1. V-In compound V₂In [I4/mmm, #139]: optB88-vdW unit cell volume 96.42 Å³, number of atoms in the cell 6, volume per atom 16.07 Å³
2. Mg2InSbO6 [R3]: r2SCAN cell volume (hexagonal axes) 335.8 Å³, number of atoms in the cell 30